Ba2PdPtZn6 (space group Fm-3m, No. 225) was studied in r2SCAN meta-GGA, where its energy above hull equals 51 meV/atom, its cohesive energy equals 2.70 eV/atom, its states at Fermi level equals 0.38 per eV per atom, its unenhanced Sommerfeld coefficient equals 9.1 mJ/(mol K²), its density equals 6.88 g/cm³ and its formation energy with spin-orbit coupling equals -0.426 eV/atom.
Within r2SCAN meta-GGA, Ag3Zn8Ga2 (space group R-3m, No. 166) is found to have an energy above hull of 105 meV/atom, a cohesive energy of 1.94 eV/atom, a states at Fermi level of 0.28 per eV per atom, an unenhanced Sommerfeld coefficient of 8.5 mJ/(mol K²) and a density of 7.80 g/cm³.
Hf4Ni3P8 (space group P-4m2, No. 115) was studied in r2SCAN meta-GGA, where its energy above hull equals 34 meV/atom, its cohesive energy equals 5.40 eV/atom, its states at Fermi level equals 0.28 per eV per atom, its unenhanced Sommerfeld coefficient equals 9.9 mJ/(mol K²), its density equals 8.53 g/cm³ and its formation energy with spin-orbit coupling equals -0.959 eV/atom.
Y3ZnC (space group Pnma, No. 62) was studied in r2SCAN meta-GGA, where its energy above hull equals 13 meV/atom, its cohesive energy equals 4.68 eV/atom, its states at Fermi level equals 0.75 per eV per atom, its unenhanced Sommerfeld coefficient equals 8.85 mJ/(mol K²) and its density equals 5.03 g/cm³.
V6PtIn (space group Pm-3, No. 200) was studied in r2SCAN meta-GGA, where its energy above hull equals 100 meV/atom, its cohesive energy equals 4.71 eV/atom, its states at Fermi level equals 0.97 per eV per atom, its unenhanced Sommerfeld coefficient equals 18.40 mJ/(mol K²), its density equals 8.76 g/cm³ and its formation energy with spin-orbit coupling equals -0.207 eV/atom.
Zr2BiP (space group R3m, No. 160) was studied in r2SCAN meta-GGA, where its energy above hull equals 44 meV/atom, its cohesive energy equals 5.34 eV/atom, its states at Fermi level equals 0.09 per eV per atom, its unenhanced Sommerfeld coefficient equals 0.88 mJ/(mol K²), its density equals 7.96 g/cm³ and its formation energy with spin-orbit coupling equals -1.065 eV/atom.
V2Cr13 (space group P-1) was studied in r2SCAN meta-GGA, where its energy above hull equals 14 meV/atom, its cohesive energy equals 3.63 eV/atom, its states at Fermi level equals 0.51 per eV per atom, its unenhanced Sommerfeld coefficient equals 17.8 mJ/(mol K²) and its density equals 6.65 g/cm³.
Within r2SCAN meta-GGA, Ba2RhIrN2 (space group Pmmm, No. 47) is found to have an energy above hull of 61 meV/atom, a cohesive energy of 4.99 eV/atom, a states at Fermi level of 0.35 per eV per atom, an unenhanced Sommerfeld coefficient of 4.92 mJ/(mol K²), a density of 8.01 g/cm³ and a formation energy with spin-orbit coupling of -0.615 eV/atom.
Within r2SCAN+rVV10, Sr3CaY3Te8 (space group R-3m, No. 166) is found to have an energy above hull of 41 meV/atom, a cohesive energy of 4.56 eV/atom, a states at Fermi level of 0.23 per eV per atom, an unenhanced Sommerfeld coefficient of 8.2 mJ/(mol K²), a density of 5.12 g/cm³ and a formation energy with spin-orbit coupling of -1.808 eV/atom.
Within r2SCAN meta-GGA, VCoGa5 (space group P4/mmm, No. 123) is found to have an energy above hull of 77 meV/atom, a cohesive energy of 3.54 eV/atom, a states at Fermi level of 0.42 per eV per atom, an unenhanced Sommerfeld coefficient of 7.00 mJ/(mol K²) and a density of 7.39 g/cm³.
Within r2SCAN meta-GGA, Nb4BC2 (space group Cmcm, No. 63) is found to have an energy above hull of 53 meV/atom, a cohesive energy of 7.39 eV/atom, a states at Fermi level of 0.34 per eV per atom, an unenhanced Sommerfeld coefficient of 5.67 mJ/(mol K²) and a density of 7.64 g/cm³.
Within r2SCAN meta-GGA, W4Co2C (space group Fd-3m, No. 227) is found to have an energy above hull of 50 meV/atom, a cohesive energy of 6.99 eV/atom, a states at Fermi level of 0.42 per eV per atom, an unenhanced Sommerfeld coefficient of 6.93 mJ/(mol K²), a density of 16.13 g/cm³ and a formation energy with spin-orbit coupling of 0.013 eV/atom.
MgMn2B6 (space group Immm) was studied in r2SCAN meta-GGA, where its energy above hull equals 71 meV/atom, its cohesive energy equals 5.28 eV/atom, its states at Fermi level equals 0.29 per eV per atom, its unenhanced Sommerfeld coefficient equals 6.12 mJ/(mol K²) and its density equals 4.15 g/cm³.
Within r2SCAN meta-GGA, SrLa2YS4 (space group P2/m, No. 10) is found to have an energy above hull of 48 meV/atom, a cohesive energy of 5.55 eV/atom, a states at Fermi level of 0.43 per eV per atom, an unenhanced Sommerfeld coefficient of 8.16 mJ/(mol K²) and a density of 4.90 g/cm³.
Within r2SCAN+rVV10, Ag3Br4 (space group I4_1/amd, No. 141) is found to have an energy above hull of 32 meV/atom, a cohesive energy of 2.57 eV/atom, a states at Fermi level of 0.73 per eV per atom, an unenhanced Sommerfeld coefficient of 11.97 mJ/(mol K²) and a density of 5.62 g/cm³.
Tl3U3VSe8 (space group R-3m, No. 166) was studied in r2SCAN+rVV10, where its energy above hull equals 42 meV/atom, its cohesive energy equals 4.60 eV/atom, its states at Fermi level equals 0.24 per eV per atom, its unenhanced Sommerfeld coefficient equals 8.5 mJ/(mol K²), its density equals 7.47 g/cm³ and its formation energy with spin-orbit coupling equals -1.125 eV/atom.